DFT results

According to DFT-r2SCAN, CaSc₂Pd₂ [P4/mbm] has a quadrupole coupling size (Sc) of 14.1 MHz, a highest NQR line (Sc) of 3.02 MHz, a field gradient Vzz (Pd) of 6.16 ×10²¹ V/m², a field gradient's asymmetry (Pd) of 0.83, a quadrupole coupling size (Pd) of 98.3 MHz and a highest NQR line (Pd) of 26.7 MHz. According to DFT-r2SCAN, Th₂Ge [I4/mcm] has a quadrupole coupling size (Ge) of 64.0 MHz and a highest NQR line (Ge) of 10.7 MHz. According to DFT-r2SCAN, Au3InSb2 [I4/mmm] has a quadrupole coupling size (Sb) of 136 MHz and a highest NQR line (Sb) of 40.7 MHz. According to r2SCAN+rVV10, C₁₄H₁₈Cl₂N₂Pd [P-1] has a quadrupole coupling size (Cl) of 36.3 MHz and a highest NQR line (Cl) of 18.2 MHz.